Calculated properties

Compound & Symmetry & Case & Theory & Remark & Result & measured \\
\hline
BaP₃ & P2₁/c & - & LDA & doubtful & directional harmonic mean hole mass ⟨1/m_h*⟩⁻¹ 0.641 m_0 & - \\
HfSTe & P-3m1 & random alloy & r2SCAN+rVV10 & - & avg. NN spacing (Hf–S) 2.54 angstrom; avg. NN spacing (Hf–Te) 2.88 angstrom & - \\
Co₂GaGe & Fm3̄m & (001) biaxial strain, ε = +4.5% & HSEsol & - & magnetic moment 0.46 μB/atom & - \\
Ti₄Al₂C₃ & P3̄m1 & - & r²SCAN & - & ρ 4.09 g/cm³; formation energy ΔE_cp relative to the most competing phases 53 meV/atom; E_coh per atom 6.19 eV per atom; density of states at the Fermi energy 0.37 per eV per atom & - \\
MgTiCuZn & F4̄3m & external pressure of 15 GPa & r²SCAN & - & lowest optical phonon frequency at Γ (imaginary shown as negative) 160.4 cm-1 & - \\
YMg₂Al₅ & I4/mmm & - & r²SCAN & - & Y 4d partial density of states at the Fermi level per eV per Y atom 0.49; Al 3p partial density of states at the Fermi level per eV per Al atom 0.32 & - \\
Cu₂MgAlTe₄ & I4̄2m & - & r2SCAN+rVV10 & - & stiffness coefficient c11 63.3 GPa; stiffness coefficient c12 47.4 GPa; stiffness coefficient c13 47.3 GPa; stiffness coefficient c33 64.4 GPa; stiffness coefficient c44 18.2 GPa; stiffness coefficient c66 15.2 GPa & - \\
V₂Fe₃Zn & P4/mmm & - & r²SCAN & - & R(450 nm) 52 %; R(550 nm) 57 %; R(633 nm) 59 %; R(650 nm) 60 % & - \\
wollastonite (CaSiO3) & P-1 & - & r²SCAN & - & average Bader volume of Ca 12.1 Å^3; average Bader volume of Si 2.8 Å^3; average Bader volume of O 17.1 Å^3 & - \\
BaAg₂CuV₂O₈ & P1̄ & - & r2SCAN+U & - & computed min. direct gap 1.54 eV & - \\
molybdenum oxytrichloride & P2₁/c & - & r2SCAN+U+rVV10 & - & average electron effective mass 22.00 m_0 & - \\
Y₄Te₃I & Cmmm & start: r²SCAN & G0W0@r2SCAN & - & G0W0 electron lifetime at 2 eV 3.0 fs; G0W0 electron inelastic mean free path at 2 eV 0.9 nm; hot-hole lifetime at 2 eV (G0W0) 1.8 fs; hole IMFP at 2 eV (G0W0) 1.0 nm; G0W0 electron inelastic mean free path at 5 eV 0.4 nm & - \\
YAl3O6 & R-3 & - & r2SCAN+D3(BJ)-ATM & - & computed band-gap energy 5.88 eV & - \\
amorphous 55.2Ta₂O₅·35.2Y₂O₃·9.5HfO₂ & - & - & r2SCAN+rVV10 & a learned potential made the glass & amorphous limit of thermal conductivity (Cahill–Pohl) at room temperature 0.81 W/m·K; high-temperature minimum thermal conductivity (Cahill model) 0.88 W/m·K; speed of sound (longitudinal) 4.42 km s⁻¹; transverse sound speed c_T 2.27 km s⁻¹ & - \\
KPrTe₄ & P4/nbm & absolute temperature 300 K & r2SCAN+rVV10 & - & lattice thermal conductivity κ_L in the a direction 1.7 W/m·K; b-axis lattice thermal conductivity 1.7 W/m·K; κ_ph ∥ c 0.62 W/m·K & - \\
gadolinium dihydride (100) surface & Fm3̄m & top layer a half-occupied layer of Gd, then 2 H & r²SCAN & - & E_surf 1.80 J m-2 & - \\
Hf₃NbC₄ & R3̄m & - & r²SCAN & - & density of states at the Fermi level with spin-orbit coupling 0.23 per eV per atom; atomization energy per atom with SOC 7.85 eV per atom & - \\
MgSi2B12 & Pnma & at 300 K & r²SCAN & - & ω at 50% κ_ph accumulation (100 nm grains) 184 cm-1; ω at 90% κ_ph accumulation (100 nm grains) 401 cm-1 & - \\
hexagonal Cr₂AlC(0001) contact on rock-salt MgO(100) & - & - & r2SCAN+rVV10 with HSE06 band edges & this method failed a lab check: a barrier's change between two metals on one substrate & Schottky barrier height for electrons 2.42 eV; Schottky barrier height for holes 4.27 eV & - \\
LaMg₂Sn & P4/mmm & - & r²SCAN & - & stiffness coefficient c11 94.2 GPa; stiffness coefficient c12 48.3 GPa; stiffness coefficient c13 19.8 GPa; stiffness coefficient c33 74.8 GPa; stiffness coefficient c44 37.5 GPa; stiffness coefficient c66 53.8 GPa & - \\
CdI2-type calcium iodide & - & ultrathin sheet, number of layers: 2 & r2SCAN+D3(BJ)-ATM & - & energy of cleavage 0.15 J m-2 & - \\
iron & R3̄m & - & r²SCAN & - & ρλ along the worst axis 9.31 ×10⁻¹⁶ Ω m²; transport spin polarization 70 % & - \\
perovskite YTiO₃ & Pnma & - & r2SCAN0 & - & elastic stiffness constant C33 310 GPa; elastic stiffness constant C44 70.1 GPa; elastic stiffness constant C66 99.7 GPa & - \\
LiHo₃Ge₂O₈F₂ & C2/c & - & HSE & 4f levels left out & computed min. direct gap 6.18 eV & - \\
TiWC₂ & R3̄m & - & r²SCAN & - & real part ε_1 of the complex permittivity for 633 nm light -1.6; Im(ε) at 633 nm 11 & - \\
Y₂MgCo₂ & C2/c & - & r²SCAN & - & heat of formation -0.04 eV per atom & - \\
IrZnGa₂ & Cmcm & - & r²SCAN & - & stiffness coefficient c11 149 GPa; stiffness coefficient c12 99.4 GPa; stiffness coefficient c13 99.4 GPa; stiffness coefficient c22 291 GPa; stiffness coefficient c23 98.0 GPa; stiffness coefficient c33 249 GPa & - \\
W₆Re₂PtC₇ & P6̄m2 & - & r²SCAN & - & magnetic moment 0.00 μB/atom & - \\
Ba₂Sr₂La₂Cu₆O₁₃ & Fmm2 & - & r²SCAN & - & Neel temperature 199 K; T_MF 352 K; Curie-Weiss temperature θ_CW -308 K; spin wave (SW) bandwidth W_SW 412 meV; highest magnon speed 140 km s⁻¹; slowest spin-wave velocity v_sw 19 km s⁻¹ & - \\
Rb₅O₂I & Cmcm & - & r2SCAN+rVV10 & - & distance to the convex hull 67 meV/atom; E_coh per atom 2.64 eV per atom; ρ 3.67 g/cm³; formation energy E_f calculated with spin–orbit coupling (SOC) -1.224 eV per atom & - \\
TaVB3 & Cmcm & - & r²SCAN & - & stiffness coefficient c11 523 GPa; stiffness coefficient c12 177 GPa; stiffness coefficient c13 167 GPa; stiffness coefficient c22 633 GPa; stiffness coefficient c23 123 GPa; stiffness coefficient c33 651 GPa & - \\
antifluorite magnesium silicide & - & - & PET-OMAD-S (machine-learned potential) & - & Tr(κ_L)/3 at room temperature 10.57 W/m·K; lattice thermal conductivity (κ_xx + κ_yy + κ_zz)/3 at room temperature with one isotope per element 11.16 W/m·K & thermal conductivity 7.91 W/(m K) \\